Simulation summary

trigonal Y3IrPtAgIn3 (#143)
functional: PBEsol
density of states within about 0.4 eV of the Fermi level: 0.557 states/eV per atom